First-principles data

HSE06 with r2SCAN's spin-orbit shift run on monolayer zirconium diselenide stacked on monolayer MoSSe finished: calculated E_g(MoSSe) = 1.94 eV, calculated E_g(ZrSe2) = 1.08 eV
vdW-DF-cx run on orthorhombic CaLaNi2Si4 (Amm2, #38), P = 2 GPa finished: DOS near E_F (about ±0.2 eV) = 0.420 states/eV per atom
PBEsol run on Zn2Sb2O7 (C2/c), on the lattice of Zn2V2O7 finished: lowest q = 0 optical phonon frequency ν_opt (minus sign if imaginary) = 38.28 1/cm
r²SCAN run on triclinic molybdenum trioxide (P-1, #2) finished: hole effective mass at 3° from the b axis = 1.4 m0, hole mass 3° off the bc-plane normal = 3.3 m0
r²SCAN run on tetragonal TaVRh6 (P4/mmm, #123) finished: shear modulus μ = 166 GPa, Young's modulus of elasticity = 416 GPa, Poisson's ratio σ = 0.26, mass per unit volume = 12.6 g/cm3, modulus of hydrostatic compression = 283 GPa, A^U = 0.34
r²SCAN run on monoclinic BaNi2Sb2 (P2_1/m, #11) finished: Im ε_inter at ħω = 0.5 eV = 49, Im ε_inter at ħω = 0.75 eV = 36, Im ε_inter at ħω = 1 eV = 22, Im ε_inter at ħω = 1.25 eV = 14, Im ε_inter at ħω = 1.5 eV = 13, Im ε_inter at ħω = 2 eV = 7.6
r²SCAN run on Cu3Sn3S8 (R-3m) finished: intraband plasma frequency = 0.93 eV, rms electron group velocity at E_F = 1.52 ×10⁵ m/s, ρλ = 102 ×10⁻¹⁶ Ω m², lowest free-carrier plasma energy = 0.83 eV, maximum plasma energy ħω_p = 0.97 eV, resistivity–mean free path product along the best axis = 90.2 ×10⁻¹⁶ Ω m²
r²SCAN run on Pu2O2S (P63/mmc) finished: magnetization M = 1.00 μB per atom
r2SCAN+U run on orthorhombic KCuZrF7 (Cmcm, #63) finished: Cu NQCC (absolute value) = 118 MHz, maximum copper nuclear quadrupole resonance (NQR) frequency = 63.4 MHz, electric field gradient V_zz at Zr = -8.51 ×10²¹ V/m², EFG asymmetry parameter η at the Zr site = 0.55, Zr NQCC (absolute value) = 36.2 MHz, maximum zirconium nuclear quadrupole resonance (NQR) frequency = 10.3 MHz
r2SCAN+rVV10 run on monoclinic K2Mn2C12O12·2H2O (P2_1/c, #14) finished: elastic modulus c11 = 65.3 GPa, elastic modulus c12 = 21.6 GPa, elastic modulus c13 = 41.3 GPa, elastic modulus c22 = 54.1 GPa, elastic modulus c23 = 29.4 GPa, elastic modulus c33 = 106 GPa
PBEsol run on BaNiSn3 (I4mm) finished: DOS near E_F (about ±0.2 eV) = 0.369 states/eV per atom
r²SCAN run on tetragonal TiNbN2 (P4/mmm, #123), (001) biaxial strain, ε_∥ = +1.6%, ε_⊥ = 0 finished: mean NN distance = 2.159 angstrom, min. Ti–1NN distance = 2.159 angstrom, first-shell Ti bond distance (max.) = 2.206 angstrom
r2SCAN shifted to the HSE06 gap run on monoclinic CaSbF5 (C2/c, #15) finished: static refractive index n(0) = 1.51, high-frequency dielectric constant ε_∞ = 2.29, index of refraction at 589 nm = 1.53, long-wavelength birefringence = 0.057, birefringence at a wavelength of 589 nm = 0.063, Abbe no. = 43
SCAN+rVV10 run on hexagonal Ca3Al4Cd2 (P-62m, #189) finished: ΔH_f = -0.31 eV/atom
r²SCAN run on SiSe2 (I-42d) (remark: signs depend on the cell's orientation) finished: nonlinear optical coefficient d14 = 23.6 pm/V
r2SCAN+U+rVV10 run on VN2O7 (P21/c) finished: mass per unit volume = 2.45 g/cm3, energy above the convex hull of competing phases = 20 meV/atom